* tetragonal BaLa2CdO5 [I4/mcm]: r2SCAN shifted to the HSE06 gap static refractive index n(0) 2.05, optical dielectric constant 4.22, index of refraction n for 589 nm light 2.10, Δn (long-wavelength limit) 0.006, 589 nm birefringence 0.007, Abbe number (νd) 32
* tetragonal Cu5ZnSe [P4/mmm]: PBEsol bulk elastic modulus 123 GPa
* monoclinic Si2HCl5 [P21/c], under an applied pressure of 1 GPa: HSE06+D3(BJ) cell volume per atom 23.5 Å³ per atom
* Ba3SrCa2Mg2 [Immm]: BEEF-vdW (remark: doubtful: it includes the strain energy of another functional's geometry) mixing energy relative to Ba3Sr3Mg2 and Ba3Ca3Mg2 in the Immm structure -0.858 meV atom⁻¹
* cubic Ag2InAs [F-43m]: r2SCAN+rVV10 cell volume per atom 19.5 Å³ per atom
* Pb0.242Hg0.758Te [F-43m], disordered solid solution: r2SCAN+rVV10 (remark: The cell didn't keep the structure that is given, since its atoms moved up to 2.1 Å from their sites, the atoms of one kind of site moved 0.51 Å together and it was strained by 8%, so its values are those of a distorted form; The semilocal gap was 0.20 eV narrower at other k-points than at the end members' valleys, so the gap is too wide by about that) mean bond length dav(Hg–Te) 2.90 Å, mean bond length dav(Pb–Te) 3.17 Å
* hexagonal BaSr2Y6O12 [P-6]: r²SCAN wavenumber of the most intense Raman band 152 cm^-1, area percentage of the strongest Raman peak 21, Raman efficiency of the strongest peak 55 ×10⁻⁹ per cm per sr, sum of the scattering efficiencies of all Raman lines 260 ×10⁻⁹ per cm per sr, average electronic dielectric constant 3.91
* tetragonal LaMg2AuSn [I4mm]: PBEsol + spin-orbit coupling plasma energy ħω_p along a 3.5 eV, c-axis plasma frequency 2.2 eV
* tetragonal MgPt6Sn [P4/mmm]: r²SCAN abs. cross section per particle volume (small sphere in water, 400–700 nm) 11 μm²/μm³, abs. cross section per particle volume (small sphere in water, 700–1350 nm) 3.8 μm²/μm³
* monoclinic Ba3AgNb2O9 [C2/m]: HSE06 optical dielectric constant 5.01, n 2.24, double refraction 0.234, electronic zero-frequency reflectivity R(0) 0.146, electronic part of the polarisability (αel) 29.8 Å³ per formula unit
* SrAg4F12 [Im-3m]: r²SCAN ρ 4.27 g/cm3
* rhombohedral CdGa4P4S [R3m], N_S center, growth conditions most conducive to defect formation: r2SCAN with HSE06 band edges formation energy at the VBM for charge state 0 2.31 eV, formation energy at the VBM for charge state -1 2.37 eV
* monoclinic Tb(SO4)F·H2O [P21/c]: r²SCAN n(Tb 5d) per atom summed over filled states 1.1, normalized first moment of the occupied Tb 5d projected density of states about the VBM -3.61 eV, n(H 1s) per atom summed over filled states 0.4, normalized first moment of the occupied H 1s projected density of states about the VBM -6.34 eV, n(S 3p) per atom summed over filled states 1.2, normalized first moment of the occupied S 3p projected density of states about the VBM -6.02 eV
* orthorhombic palladium tetrafluoride [Fdd2]: r²SCAN powder d_eff 21.0 pm/V, largest second-harmonic generation d coefficient for all-parallel polarisations 28.1 pm/V, Miller coefficient 0.750 pm/V
* rhombohedral SrNiF6 [R-3m], n-type carriers: r2SCAN+U + spin-orbit coupling highest power factor normalised by the relaxation time at 300 K 47 ×10¹⁰ W/(m K² s), highest power factor normalised by the relaxation time at 600 K 54 ×10¹⁰ W/(m K² s), highest power factor normalised by the relaxation time at 900 K 52 ×10¹⁰ W/(m K² s)
* orthorhombic cesium permanganate [Pnma]: r²SCAN density-of-states mass of conduction electrons 7.9 m_0, effective density of states at the conduction band edge at 300 K 5.6e+20 per cm³, energy difference between the first and second conduction bands 0.00 eV, hole mass 15 m_0, valence-band density-of-states effective mass 18 m_0, effective density of states for holes at T = 300 K 2e+21 per cm³